Computed values

Compound	Space group	Functional	Orbital moment mL of the most magnetic atom calculated with r²SCAN [Bohr magnetons]
Fe5SiB2	I4/mcm, No. 140	r²SCAN with spin-orbit coupling in second variation	0.040